Compound, Space group, Case, Theory, Remark, Result
F-43m CdSe(100) on Fm-3m LiI(100), -, -, r²SCAN+rVV10, -, work of interfacial separation 0.506 J/m²; shortest interfacial contact distance 2.69 Å; interface dipole 0.228 eV
BaCaSn2O6, R32, -, GGA-PBEsol, -, lowest ω_opt(Γ) (< 0 if imaginary) -118.8 cm^-1; one-third of the trace of the high-frequency dielectric tensor 4.637; long-wavelength refractive index n_∞ averaged over polarisation directions 2.153
BaTiO3/BaxSr1−xHfO3 (x = 0.5) heterostructure on SrZr0.5Sn0.5O3(001), -, -, a dielectric-dependent hybrid with spin–orbit coupling, -, valence band step from the second layer to the first layer 0.819 eV; theoretical energy gap of the first layer 3.05 eV; theoretical energy gap of the second layer 6.01 eV
PbCdSTe, "R3m, #160", +1.5% biaxial strain parallel to (0001), HSE, -, (0001) out-of-plane strain -1.535 %
MgZnTe2, "I-42d, #122", -, r²SCAN, -, bandgap temperature coefficient dE_g/dT at 300 K -0.65 meV/K; energy gap shift due to zero-point motion -88 meV; total bandgap shift (zero-point + thermal) at 300 K -235 meV; E_g(300 K) − E_g(0 K) -147 meV; ⟨ε_∞⟩ 6.20
Ba3Mg2Cu2Bi4, "P-3m1, #164", "biaxially strained by +2% in the (0001) plane, cell otherwise fixed", r²SCAN, -, average nearest-neighbor distance ⟨d_NN⟩ 3.094 Å; shortest Ba–neighbor distance in the first coordination shell 3.598 Å; maximum first-shell bond length around barium 3.694 Å
amorphous In–O (40 at.% In and 60 at.% O), -, "oxygen interstitial, average over sites", HSE, this method failed its lab check; a learned potential made the glass, (0/+) thermodynamic transition level above the valence band edge 0.81 eV; donor ionization energy (0/+) 1.31 eV; (2-/-) thermodynamic transition level above the valence band edge 1.50 eV; (2-/-) thermodynamic transition level below the conduction band edge 0.62 eV; (2-/0) thermodynamic transition level above the valence band edge 2.05 eV; (2-/0) thermodynamic transition level below the conduction band edge 0.07 eV
Ba3SiO, "Pm-3m, #221", -, r²SCAN+rVV10, -, elastic stiffness constant C11 89.8 GPa; elastic stiffness constant C12 22.7 GPa; elastic stiffness constant C44 26.6 GPa
Mg2Ga2S3Te2, P-3m1, -, HSE06+D3, -, atomic volume 23.9 Å³/atom
RbTl3Br4, Cmmm, -, HSE, -, theoretical smallest valence-to-conduction band separation at the same k-point 3.09 eV; theoretical E_g^SOC 2.75 eV; theoretical direct band gap with SOC 2.75 eV
PdPt2B, "Cmcm, #63", -, r²SCAN, -, ε_1 at 633 nm -6.7; imaginary permittivity ε″ at 633 nm 21
Ba3ScZn4, P4/mmm, -, r²SCAN, -, absorption cross section per unit volume of a small sphere in water from 400 to 700 nm 29 μm²/μm³; absorption cross section per unit volume of a small sphere in water from 700 to 1350 nm 6.7 μm²/μm³
Fe3GeAl2, P4/mmm, -, GGA-PBEsol, -, bulk modulus K 201 GPa
TaRhIr, P63/mmc, -, r²SCAN, -, imaginary part of the interband dielectric function at 0.5 eV 52; imaginary part of the interband dielectric function at 0.75 eV 37; imaginary part of the interband dielectric function at 1 eV 25; imaginary part of the interband dielectric function at 1.25 eV 20; imaginary part of the interband dielectric function at 1.5 eV 20; imaginary part of the interband dielectric function at 2 eV 26
ZrSi64, "P-43m, #215", -, r²SCAN, -, mean force-constant self-term for Zr 272 N/m; mean force-constant self-term for Si 209 N/m
ZnxCr1−xO (x = 0.938), "P63mc, #186", statistically disordered mixed crystal, r²SCAN, -, heat of formation -1.62 eV/atom